Calculated properties

Q: What does DFT (r2SCAN) give for Cr₅O₈ in P1̄?
A: The density is 5.12 g/cm^3, the E_hull (compound itself excluded from the hull) is 17 meV per atom, the cohesive energy is 5.45 eV atom⁻¹ and the DOS at the Fermi level is 0.12 per eV per atom.